compound & symmetry & theory & result \\
\hline
ordered Mg$_{0.75}$Zn$_{0.25}$Se & I$\bar{4}$2m & SevenNet-0 (machine-learned potential) & unit cell volume (16 atoms) 418.1 Å³ \\
CaTi$_{2}$Pt$_{3}$ & P4/mmm & HSE06 & unit cell volume (Z = 1) 106.3 Å³ \\
Hf$_{4}$CF$_{3}$ & Pm$\bar{3}$m & MS0 & conventional cell volume (8 atoms) 105.9 Å³; volume per atom 13.24 Å³ \\
Sb₄SSeTe₄ & Pm & PET-OMat-S+D3(BJ) (machine-learned potential) & conventional cell volume 294.4 Å³; number of formula units Z 1 \\